Simulation summary

Formula & Space group & System & Functional & Result & experiment \\
\hline
LaCuOS & P4/nmm & - & r2SCAN & ΔH$_{f}$ -2.28 eV atom⁻¹ & - \\
thallium copper ruthenium chloride (TlCu₂RuCl₈) & P1̄, triclinic & - & r²SCAN+U+rVV10 & ⟨q$_{Bader}$⟩(Tl) 0.81 e; ⟨q$_{Bader}$⟩(Cu) 0.82 e; ⟨q$_{Bader}$⟩(Ru) 1.40 e; ⟨q$_{Bader}$⟩(Cl) -0.48 e & - \\
V$_{3}$FeN & Cmcm & - & HSE06 & ΔH$_{f}$ -0.38 eV atom⁻¹ & - \\
MgIr$_{4}$Ge$_{6}$ & I$\bar{4}$2m & 193Ir Mössbauer spectrum & r2SCAN & Ir Mössbauer shift δ (w.r.t. Ir metal) -0.20 mm/s & - \\
BaZn$_{2}$Si$_{2}$ & I4/mmm & - & HSE06 & computed E$_{gap}$ 0.00 eV & - \\
K2ThCu2S4 & C2/m & at 4.5 GPa & HISS & frequency of the lowest Γ-point optical mode (negative values denote imaginary frequencies) 82.05 cm-1 & - \\
Bi$_{8}$Te$_{3}$ & R$\bar{3}$m & - & r²SCAN+rVV10 & real part of the dielectric constant at a wavelength of 633 nm 0.81; imaginary part of the dielectric constant at a wavelength of 633 nm 52 & - \\
Zn$_{2}$V$_{4}$O$_{9}$ & P$\bar{1}$ & - & r²SCAN+U shifted to the HSE06 gap & computed blueshift of the absorption onset from the bandgap 0.02 eV; absorption coefficient at 589 nm from direct transitions 21 per μm; limiting efficiency of a 0.5-micrometre-thick solar cell based on the direct absorption spectrum 22.4 % & - \\
FrAuPo & Pmma & - & r²SCAN+rVV10 & energy separation ΔE to the next valence band 0.32 eV & - \\
CdC$_{2}$O$_{4}$ & P2$_{1}$/c & - & r2SCAN & vibrational free energy at 50 K 109 meV per atom; vibrational free energy at 100 K 107 meV per atom; vibrational free energy at 200 K 98 meV per atom; vibrational free energy at 298 K 82 meV per atom; vibrational free energy at 600 K 4 meV per atom; vibrational free energy at 1000 K -147 meV per atom & - \\
Sr$_{2}$Eu$_{2}$Bi$_{2}$O & I4/mmm & - & r²SCAN+rVV10 & imaginary part of the interband dielectric function at 3 eV 11; imaginary part of the interband dielectric function at 5 eV 7.6 & - \\
Cs$_{4}$SrCaMg$_{2}$Bi$_{4}$ & I$\bar{4}$2m & - & PET-MAD-S 1.6 (machine-learned potential) & transverse wave speed c$_{T}$ in a polycrystalline solid 1.438 km/s; Debye temperature from elastic wave velocities 134.9 K & - \\
chalconatronite (Na$_{2}$Cu(CO$_{3}$)$_{2}$·3H$_{2}$O) & - & - & r²SCAN+rVV10 shifted to the HSE06 gap & principal refractive index at 589 nm (axis nearly normal to the ab plane) 1.50; refractive index along the b axis at 589 nm 1.54; n(589 nm) at 7° from the a axis 1.59 & refractive index 1.53 (chalconatronite, at 589 nm) \\
Y$_{3}$BeCrS$_{7}$ & P6$_{3}$ & - & r²SCAN and HSE06 & maximum e$_{33}$ over all directions 0.75 C/m2; piezoelectric coefficient d$_{33}$ maximized over crystal orientation 6.8 pC/N; max. shear d coefficient 7.2 pC/N; abs(d$_{h}$) 4.5 pC/N; largest longitudinal piezoelectric voltage constant 49.8 mV m/N; maximum thickness-mode electromechanical coupling coefficient k_t² 3.4 % & - \\
RbNaTcF$_{6}$ & P$\bar{3}$1c & - & r2SCAN & ΔH$_{f}$ -2.81 eV atom⁻¹ & - \\
Na$_{4}$AuSn & Fmmm & - & r2SCAN & abs. cross section per particle volume (small sphere in water, 400–700 nm) 22 μm²/μm³; abs. cross section per particle volume (small sphere in water, 700–1350 nm) 11 μm²/μm³ & - \\
AgSbAsO6 & C2/c & - & r²SCAN shifted to the HSE06 gap & computed blueshift of the absorption onset from the bandgap 0.11 eV; threshold energy for direct absorption of 10 per micrometer 2.06 eV; absorption coefficient at 589 nm from direct transitions 20 per μm; limiting efficiency of a 0.5-micrometre-thick solar cell based on the direct absorption spectrum 20.3 % & - \\
cubic Laves phase YNi$_{2}$ & - & - & HSEsol & density of electronic states g(E) within roughly 0.2 eV on either side of the Fermi level 0.280 states/eV per atom & - \\
Gd$_{3}$MgAlS$_{7}$ & P6$_{3}$ & - & HSE06 & high-frequency dielectric constant ε$_{∞}$ 5.95; refractive index 2.44; optical birefringence 0.009; reflectance in the transparent region below the gap 0.175; α$_{el}$ 38.0 Å³ per formula unit & - \\
CoGe$_{2}$ & Cmce & - & r2SCAN & real part of the dielectric constant at a wavelength of 633 nm 9.5; imaginary part of the dielectric constant at a wavelength of 633 nm 14 & - \\
C$_{16}$H$_{12}$Cl$_{2}$N$_{4}$Zn & P$\bar{1}$ & - & r²SCAN+rVV10 & energy above the convex hull 232 meV per atom; cohesive energy (E$_{coh}$) 5.09 eV atom⁻¹; crystal density 1.73 g/cm³ & - \\
ZnTi(BO3)2 & P21/c & B vacancy, in the growth that favours it most & r²SCAN with HSE06 band edges & formation energy (E$_{F}$ = E$_{g}$/2) 3.16 eV & - \\
Ni$_{2}$ZnAl & P4/mmm & - & r2SCAN & imaginary part of the interband dielectric function at 3 eV 5.9; imaginary part of the interband dielectric function at 5 eV 7.5 & - \\
Cs$_{2}$KRuOF$_{5}$ & I4mm & 99Ru Mössbauer spectrum & r2SCAN & Ru Mössbauer shift δ (w.r.t. Ru metal) -0.45 mm/s; quadrupole coupling eQV_zz at the Ru site 0.46 mm/s; main component V$_{zz}$ of the EFG tensor at Ru 5.91 ×10²¹ V/m²; Ru-site field-gradient asymmetry parameter 0.00 & - \\